wurtzite aluminum antimonide, Be_{Al} defect by r2SCAN+rVV10 with HSE06 band edges => (0/1-) CTL above the VBM 0.05 eV, (0/1-) CTL below the CBM 1.59 eV
Al1 Ba2 Mo1 O6 (I4/mmm) by r2SCAN+U => valence-band separation E_v1 − E_v2 within the VBM spin channel 1.26 eV
strontium gallate (P21), Sr_{Ga} defect, site 2a at 0.27 0.34 0.2 by hybrid DFT (HSE06) (remark: further charges may be stable) => (0/1-) CTL above the VBM 1.52 eV, (0/1-) CTL below the CBM 3.29 eV
NiAs-type nickel bismuthide by DFT-PBEsol => incompressibility 107 GPa
Ca2 Ge2 Sn1 (P4/mbm), V_{Sn}^{0} defect, Sn-rich by DFT (r2SCAN) => ΔE_f without atomic relaxation 0.92 eV
O2 S1 Se1 Te2 (Pm), -1% biaxial strain in the (001) plane by r2SCAN+D3(BJ) => hole conductivity effective mass (directional harmonic mean) 0.741 m0, median optical excitation energy 4.249 eV, strain energy 1.242 meV/atom, average in-plane normal stress (+ tensile, − compressive) -0.934 GPa
Ba1 Rh2 Si1 (Pmmn) by DFT (r2SCAN) => number of electrons in occupied 5p states per Ba atom 5.9, barium 5p band centre (filled states only, Fermi level at zero) -13.29 eV, number of electrons in occupied 4d states per Rh atom 8.6, rhodium 4d band centre (filled states only, Fermi level at zero) -2.19 eV, number of electrons in occupied 3p states per Si atom 2.8, silicon 3p band centre (filled states only, Fermi level at zero) -3.50 eV
chalcopyrite Ga2AsP, C_{P} defect by hybrid DFT (HSE06) => (0/1-) CTL above the VBM 0.04 eV, (0/1-) CTL below the CBM 2.02 eV